Computed values

CdCu2S2Se2Si [No. 42] (under an applied pressure of 2 GPa) was studied in PBEsol, where its lowest optical-branch frequency at the BZ center (negative for an imaginary mode) equals 43.39 cm^-1.
Within r2SCAN, Hf2ZrPb3 [Cmmm] is found to have a lowest optical-branch frequency at the BZ center (negative for an imaginary mode) of 48.52 cm^-1.
Within PET-OMAD-S (machine-learned potential), AlO4ScZn [No. 160] is found to have a lowest optical-branch frequency at the BZ center (negative for an imaginary mode) of 104.7 cm^-1, a directionally averaged lattice thermal conductivity κL at 300 K of 12.12 W m-1 K-1, a κL (⊥ c, 300 K) of 15.68 W m-1 K-1, a lattice thermal conductivity in the c direction at 300 K of 4.999 W m-1 K-1 and an average lattice thermal conductivity of the isotopically pure crystal at 300 K of 12.34 W m-1 K-1.
Within PBEsol, ZnBe2S2Se [C222] is found to have a lowest optical-branch frequency at the BZ center (negative for an imaginary mode) of 75.26 cm^-1, a relative permittivity εr (electronic contribution, averaged over directions) of 7.882 and a directionally averaged long-wavelength refractive index of 2.807.